Computed values

- monoclinic Mg<sub>2</sub>CdO<sub>3</sub> [P2/m]: PBEsol unit cell volume 129.3 Å³, number of formula units Z 2
- tetragonal MgZr<sub>2</sub>ScRu<sub>2</sub> [I4mm]: PBEsol unit cell volume 439.2 Å³, number of atoms in the cell 24, volume per atom 18.30 Å³
- ScIrCoIn [F-43m]: optB86b-vdW unit cell volume (Z = 4) 251.9 Å³
- tetragonal V<sub>2</sub>Ag<sub>3</sub>Zn [P4/mmm]: PET-OMAD-S (machine-learned potential) (remark: not the ground state) unit cell volume (6 atoms) 89.11 Å³
- trigonal BaLa<sub>2</sub>Cu [P-3m1]: PBEsol unit cell volume (Z = 1) 143.5 Å³
- trigonal Na<sub>2</sub>H<sub>6</sub>PtO<sub>6</sub> [P-3]: rVV10 unit cell volume 135.5 Å³, number of formula units Z 1, volume per atom 9.033 Å³
- orthorhombic GdB<sub>2</sub>C [Cmmm]: r2SCAN unit cell volume (Z = 4) 178.2 Å³, volume per atom 11.14 Å³
- triclinic Cr<sub>3</sub>V<sub>3</sub>O<sub>10</sub> [P-1]: r2SCAN+U unit cell volume 161.3 Å³, number of atoms in the cell 16
- TaNb3Ni2 [Fmm2]: r2SCAN unit cell volume 373.2 Å³, number of formula units Z 4, volume per atom 15.55 Å³
- monoclinic SnPb<sub>2</sub>SiO<sub>8</sub> [C2/m]: PET-OMat-S (machine-learned potential) unit cell volume (24 atoms) 296.0 Å³, volume per atom 12.33 Å³
- rhombohedral BaSrNBr [R3m]: vdW-DF unit cell volume (hexagonal axes, 12 atoms) 338.4 Å³, volume per atom 28.20 Å³
- perovskite HgTiO<sub>3</sub> [R-3c]: PET-MAD-S 1.6 (machine-learned potential) unit cell volume (hexagonal axes) 343.5 Å³, number of atoms in the cell 30, volume per atom 11.45 Å³